DFT results

Crystal, Symmetry, Case, Method, Electron band mass [m₀]
double perovskite Ba2CdWO6, Fm-3m, -, DFT-r2SCAN, 1.90
NiCr(PO₄)₂, P2₁/m, -, r²SCAN+U, 5.50
Cs₃Cl₂Br, P6̄m2, +1.6% [0001] uniaxial strain, DFT-PBEsol, 0.40
C12H16O5, P-1, -, r²SCAN+rVV10, 3.30